DFT results

| Compound | Symmetry | Functional | Result |
|---|---|---|---|
| Heusler Co2MnSi | Fm-3m | r²SCAN, quasi-harmonic to first order, at constant pressure, with the electrons' part, if any | Cp(300 K) from r2SCAN 89.2 J/(mol K) |
| Sr(OH)2·H2O | Pc, no. 7 | r²SCAN+rVV10, harmonic | band-edge frequency ratio f_upper/f_lower of the first phononic bandgap calculated with r2SCAN (1 if no gap exists) 1.06; zero-point energy (ZPE) calculated with r2SCAN 180.0 meV atom⁻¹; r²SCAN-calculated S_vib at 298 K 124.0 J/(mol K) |